compound, symmetry, method, unit cell volume [Å³], number of atoms in the cell, volume per atom [Å³]
monoclinic Cu1 Ga1 O4 Sn2, C2/m, SevenNet-l3i5 (machine-learned potential), 241.1, 16, 15.07